Within r²SCAN+rVV10, C4H14Br4N2Pd (space group P2_1/c) is found to have an elastic constant (C46) of -2.2 GPa.
Within r²SCAN, TaV4Mo (space group F-43m) is found to have an elastic constant (C11) of 333 GPa, an elastic constant (C12) of 166 GPa and an elastic constant (C44) of 83.6 GPa.
Cs(NH3)OH (space group P21/c) was studied in r²SCAN+rVV10, where its elastic constant (C44) equals 14.0 GPa, its elastic constant (C55) equals 13.1 GPa, its elastic constant (C66) equals 16.2 GPa, its elastic constant (C15) equals 0.8 GPa, its elastic constant (C25) equals -0.1 GPa and its elastic constant (C35) equals 0.2 GPa.
Within r²SCAN+rVV10, ordered La3AsSe1.5S0.5 (space group C2/m) is found to have an elastic constant (C11) of 171 GPa, an elastic constant (C12) of 24.8 GPa, an elastic constant (C13) of 30.1 GPa, an elastic constant (C22) of 130 GPa, an elastic constant (C23) of 73.6 GPa and an elastic constant (C33) of 122 GPa.
Sc2IrPt (space group P4/mmm) was studied in r²SCAN, where its elastic constant (C11) equals 226 GPa, its elastic constant (C12) equals 122 GPa, its elastic constant (C13) equals 143 GPa, its elastic constant (C33) equals 218 GPa, its elastic constant (C44) equals 70.5 GPa and its elastic constant (C66) equals 64.0 GPa.
Sr3CaHf4O12 (space group Pm) was studied in r²SCAN, where its elastic constant (C44) equals 99.4 GPa, its elastic constant (C55) equals 105 GPa, its elastic constant (C66) equals 92.9 GPa, its elastic constant (C15) equals -2.1 GPa, its elastic constant (C25) equals -3.2 GPa and its elastic constant (C35) equals -5.1 GPa.
Ti2CBi (space group P6_3/mmc) was studied in r²SCAN, where its elastic constant (C11) equals 214 GPa, its elastic constant (C12) equals 134 GPa, its elastic constant (C13) equals 58.2 GPa, its elastic constant (C33) equals 200 GPa and its elastic constant (C44) equals 57.8 GPa.
Within r²SCAN, Sr3B6O11F2 (space group P2_1) is found to have an elastic constant (C11) of 173 GPa, an elastic constant (C12) of 43.7 GPa, an elastic constant (C13) of 82.3 GPa, an elastic constant (C22) of 219 GPa, an elastic constant (C23) of 67.5 GPa and an elastic constant (C33) of 96.7 GPa.
Within r²SCAN, YMn2Si2 (space group I4/mmm) is found to have an elastic constant (C11) of 215 GPa, an elastic constant (C12) of 104 GPa, an elastic constant (C13) of 72.8 GPa, an elastic constant (C33) of 223 GPa, an elastic constant (C44) of 106 GPa and an elastic constant (C66) of 120 GPa.
Ca2La3Pd2 (space group C2/m) was studied in r²SCAN, where its elastic constant (C46) equals -0.9 GPa.
C12H14N2OS (space group P-1) was studied in r²SCAN+rVV10, where its elastic constant (C11) equals 18.3 GPa, its elastic constant (C12) equals 8.5 GPa, its elastic constant (C13) equals 8.9 GPa, its elastic constant (C22) equals 32.3 GPa, its elastic constant (C23) equals 8.3 GPa and its elastic constant (C33) equals 20.7 GPa.
La2PdGe (space group P2_1/m) was studied in r²SCAN, where its elastic constant (C46) equals 0.8 GPa.
Within r²SCAN+rVV10, Y3In3TiSe8 (space group R-3m) is found to have an elastic constant (C11) of 80.6 GPa, an elastic constant (C12) of 19.2 GPa, an elastic constant (C13) of 17.9 GPa, an elastic constant (C33) of 57.9 GPa, an elastic constant (C44) of 25.6 GPa and an elastic constant (C14) of -9.0 GPa.
Within r²SCAN, Zr8O3N (space group C2/m) is found to have an elastic constant (C11) of 311 GPa, an elastic constant (C12) of 105 GPa, an elastic constant (C13) of 107 GPa, an elastic constant (C22) of 318 GPa, an elastic constant (C23) of 84.4 GPa and an elastic constant (C33) of 320 GPa.
Within r²SCAN+rVV10, C16H26Cl2N2O16 (space group P-1) is found to have an elastic constant (C24) of -3.1 GPa, an elastic constant (C25) of 1.3 GPa, an elastic constant (C26) of -6.0 GPa, an elastic constant (C34) of -3.6 GPa, an elastic constant (C35) of -4.6 GPa and an elastic constant (C36) of -1.3 GPa.
Within r²SCAN, Sc4AuGa3 (space group Pmm2) is found to have an elastic constant (C11) of 83.2 GPa, an elastic constant (C12) of 85.8 GPa, an elastic constant (C13) of 66.0 GPa, an elastic constant (C22) of 147 GPa, an elastic constant (C23) of 52.3 GPa and an elastic constant (C33) of 178 GPa.
Within r²SCAN, Zr6C3N2 (space group C2/m) is found to have an elastic constant (C46) of 1.4 GPa.
La2RuC4 (space group Ibam) was studied in r²SCAN, where its elastic constant (C11) equals 241 GPa, its elastic constant (C12) equals 121 GPa, its elastic constant (C13) equals 71.7 GPa, its elastic constant (C22) equals 173 GPa, its elastic constant (C23) equals 55.0 GPa and its elastic constant (C33) equals 271 GPa.
CaGaP (space group Pnma) was studied in r²SCAN, where its elastic constant (C11) equals 97.5 GPa, its elastic constant (C12) equals 22.1 GPa, its elastic constant (C13) equals 43.8 GPa, its elastic constant (C22) equals 116 GPa, its elastic constant (C23) equals 40.8 GPa and its elastic constant (C33) equals 101 GPa.
Within r²SCAN, Cu2ZnGeTe2S2 (space group C2) is found to have an elastic constant (C11) of 107 GPa, an elastic constant (C12) of 54.3 GPa, an elastic constant (C13) of 40.0 GPa, an elastic constant (C22) of 91.5 GPa, an elastic constant (C23) of 52.6 GPa and an elastic constant (C33) of 105 GPa.
Within r²SCAN, La3SbO3 (space group C2/m) is found to have an elastic constant (C46) of 1.5 GPa.
Within r²SCAN+U, Mg2Co3O8 (space group P6_3mc) is found to have an elastic constant (C11) of 319 GPa, an elastic constant (C12) of 130 GPa, an elastic constant (C13) of 105 GPa, an elastic constant (C33) of 209 GPa and an elastic constant (C44) of 53.5 GPa.
FeNiGe (space group P6_3/mmc) was studied in r²SCAN, where its elastic constant (C11) equals 269 GPa, its elastic constant (C12) equals 172 GPa, its elastic constant (C13) equals 86.8 GPa, its elastic constant (C33) equals 306 GPa and its elastic constant (C44) equals 35.7 GPa.
Ba2Ge (space group Pnma) was studied in r²SCAN, where its elastic constant (C44) equals 9.9 GPa, its elastic constant (C55) equals 13.7 GPa and its elastic constant (C66) equals 18.1 GPa.
Ca2CrF8 (space group P-1) was studied in r²SCAN+U, where its elastic constant (C45) equals 2.3 GPa, its elastic constant (C46) equals 6.1 GPa and its elastic constant (C56) equals 17.8 GPa.
Within r²SCAN, ordered CaCu2Sb0.5As1.5 (space group P-4m2) is found to have an elastic constant (C11) of 121 GPa, an elastic constant (C12) of 66.0 GPa, an elastic constant (C13) of 58.5 GPa, an elastic constant (C33) of 139 GPa, an elastic constant (C44) of 37.4 GPa and an elastic constant (C66) of 29.9 GPa.
Ca3Mg (space group P4/mmm) was studied in r²SCAN, where its elastic constant (C11) equals 34.5 GPa, its elastic constant (C12) equals 10.1 GPa, its elastic constant (C13) equals 19.4 GPa, its elastic constant (C33) equals 24.3 GPa, its elastic constant (C44) equals 21.2 GPa and its elastic constant (C66) equals 15.4 GPa.
Pd6AuSb (space group P4/mmm) was studied in r²SCAN, where its elastic constant (C11) equals 246 GPa, its elastic constant (C12) equals 109 GPa, its elastic constant (C13) equals 158 GPa, its elastic constant (C33) equals 196 GPa, its elastic constant (C44) equals 55.2 GPa and its elastic constant (C66) equals 7.4 GPa.
Within r²SCAN+rVV10, Bi2MnSe4 (space group Fd-3m) is found to have an elastic constant (C11) of 71.2 GPa, an elastic constant (C12) of 47.8 GPa and an elastic constant (C44) of 19.1 GPa.
Zn3Al2SeS5 (space group R3) was studied in r²SCAN, where its elastic constant (C15) equals -0.5 GPa.
Within r²SCAN+U, MgTiV(PO4)3 (space group Cc) is found to have an elastic constant (C46) of 0.0 GPa.
Within r²SCAN+U, Mn2O3 (space group C2/c) is found to have an elastic constant (C44) of 70.9 GPa, an elastic constant (C55) of 103 GPa, an elastic constant (C66) of 56.0 GPa, an elastic constant (C15) of -7.9 GPa, an elastic constant (C25) of 13.1 GPa and an elastic constant (C35) of 2.8 GPa.